Hg2SiF5 (Cm, monoclinic); r2SCAN+rVV10; volume of the unit cell: 277.4 Å³; number of atoms in the cell: 16; volume per atom: 17.34 Å³
Cr3BO6 (Pnma); HSE; cell volume V: 364.8 Å³; number of formula units Z: 4
copper tin sulfide (Cu3Sn2S2) (R-3m, rhombohedral); HSE; unit-cell volume (hexagonal axes, 21 atoms): 375.1 Å³; volume per atom: 17.86 Å³
WC-type niobium(III) nitride (P-6m2, hexagonal); LDA; unit cell volume (2 atoms): 20.96 Å³
Cu3In5Sn3Sb (Amm2); LDA; unit cell volume (24 atoms): 545.2 Å³
GdAu (Pm-3m); r²SCAN; unit-cell volume (Z = 1): 47.42 Å³
TaPt (Pmma); r²SCAN; unit cell volume: 64.92 Å³; number of atoms in the cell: 4
dysprosium sesquioxide (Pbcn, orthorhombic); r²SCAN; unit-cell volume: 280.6 Å³; number of formula units Z: 4
MgZrRu2H6 (Fm-3m); r²SCAN; cell volume V (40 atoms): 344.8 Å³
Si2Sb3 (C2/m, monoclinic); r2SCAN+rVV10; cell volume (20 atoms): 596.8 Å³
HfZr2PtSe8 (P2/m); rev-vdW-DF2; cell volume (Z = 1): 285.6 Å³
rubidium magnesium gold telluride (RbMgAuTe2) (Cmme, orthorhombic); MACE-MPA-0 (machine-learned potential); conventional cell volume: 714.4 Å³; number of formula units Z: 4; volume per atom: 35.72 Å³
YCuIn (P-62m); PET-OMat-S (machine-learned potential); volume of the unit cell (Z = 3): 191.0 Å³
MgSnS2 (Pmm2); GGA-PBEsol; unit cell volume (Z = 3): 251.1 Å³
Zr4Au (C2/m); PET-OMAD-S (machine-learned potential); unit-cell volume: 210.2 Å³; number of formula units Z: 2; volume per atom: 21.02 Å³
PdPtSbNa (P3m1); GGA-PBE; unit-cell volume: 85.00 Å³; number of atoms in the cell: 4